DFT results

GGA-PBEsol run on Ag₂Au₆BiSb (space group C2) finished: average nearest-neighbor distance at the 12-coordinate Bi site = 3.020 Å